{"compound": "orthorhombic LuGaO3", "method": "r²SCAN", "mean Bader charge (Lu) [e]": 2.21, "mean Bader charge (Ga) [e]": 1.99, "mean Bader charge (O) [e]": -1.40}